First-principles data

ZnBeTe2 [I-42d], at 300 K | r²SCAN+rVV10 | intragrain lattice thermal conductivity along a for a grain size of 100 nm 6.7 W m-1 K-1 | single-grain lattice thermal conductivity κl (b axis, 100 nm grain) 6.7 W m-1 K-1 | κL ∥ c (within one 100 nm grain) 5.6 W m-1 K-1
rhombohedral MgZr(BO₃)₂ [R-3], evaluated at temperature T = 600 K | DFT-r2SCAN | intragrain lattice thermal conductivity along a for a grain size of 100 nm 4.2 W m-1 K-1 | single-grain lattice thermal conductivity κl (b axis, 100 nm grain) 4.2 W m-1 K-1 | κL ∥ c (within one 100 nm grain) 2.9 W m-1 K-1